Calculated properties

With r²SCAN+rVV10, we obtain for amorphous Sb33As17Se50 (remark: a learned potential made the glass) a vibrational entropy at 300 K of 5.32 k_B per atom and a zero-point vibrational energy of 22.8 meV atom⁻¹.
Calculations on zirconium tantalum lutetium oxide glass (Ta/(Zr+Ta+Lu) = 0.4, Lu/(Zr+Ta+Lu) = 0.07) with r²SCAN+rVV10 (remark: a learned potential made the glass) yield a vibrational entropy at 300 K of 2.39 k_B per atom and a zero-point vibrational energy of 69.2 meV atom⁻¹.
Calculations on amorphous Si36.8Zr2.8O23N37.5 with r²SCAN+rVV10 (remark: a learned potential made the glass) yield a vibrational entropy at 300 K of 1.38 k_B per atom and a zero-point vibrational energy of 107 meV atom⁻¹.
Calculations on amorphous hafnium aluminum oxide (Hf0.59Al0.41O1.795) with r²SCAN+rVV10 (remark: a learned potential made the glass) yield a vibrational entropy at 300 K of 2.12 k_B per atom and a zero-point vibrational energy of 76.2 meV atom⁻¹.
Calculations on Fe-B-P glass (29 at.% B and 6 at.% P, balance Fe) with r²SCAN (remark: a learned potential made the glass) yield a vibrational entropy at 300 K of 2.68 k_B per atom and a zero-point vibrational energy of 56.6 meV atom⁻¹.
With r²SCAN+rVV10, we obtain for amorphous Hf30.5Sc4.5Si2.2O43.9N18.8 (remark: a learned potential made the glass) a vibrational entropy at 300 K of 2.42 k_B per atom and a zero-point vibrational energy of 69.6 meV atom⁻¹.
With r²SCAN, we obtain for Co-Ta-Cu glass (17 at.% Ta and 10 at.% Cu, balance Co) (remark: a learned potential made the glass; some cells are partly ordered) a vibrational entropy at 300 K of 3.84 k_B per atom and a zero-point vibrational energy of 33.8 meV atom⁻¹.
Calculations on Ni-Si-W glass (12 at.% Si and 12 at.% W, balance Ni) with r²SCAN (remark: a learned potential made the glass; some cells are partly ordered) yield a vibrational entropy at 300 K of 3.57 k_B per atom and a zero-point vibrational energy of 38.1 meV atom⁻¹.
Calculations on amorphous Ge-Se-Ga (35 at.% Se and 25 at.% Ga, balance Ge) with r²SCAN+rVV10 (remark: a learned potential made the glass) yield a vibrational entropy at 300 K of 4.40 k_B per atom and a zero-point vibrational energy of 29.4 meV atom⁻¹.
With r²SCAN, we obtain for Co-P-B glass (18 at.% P and 12 at.% B, balance Co) (remark: a learned potential made the glass) a vibrational entropy at 300 K of 3.01 k_B per atom and a zero-point vibrational energy of 48.0 meV atom⁻¹.
With r²SCAN+rVV10, we obtain for amorphous Ge31Sb23Se25Te21 (remark: a learned potential made the glass) a vibrational entropy at 300 K of 5.32 k_B per atom and a zero-point vibrational energy of 22.4 meV atom⁻¹.
With r²SCAN+rVV10, we obtain for amorphous zinc magnesium aluminum gallium oxide (Zn0.49Mg0.26Al0.18Ga0.07O1.125) (remark: a learned potential made the glass) a vibrational entropy at 300 K of 2.33 k_B per atom and a zero-point vibrational energy of 69.4 meV atom⁻¹.